DFT results

compound  symmetry  functional  result
Sr2(SO4)2·H2O  P3_1, No. 144  DFT-r2SCAN  unit-cell volume (45 atoms) 581.9 Å³
MgRh6Si4  P-6m2, No. 187  DFT-r2SCAN  unit cell volume (11 atoms) 154.2 Å³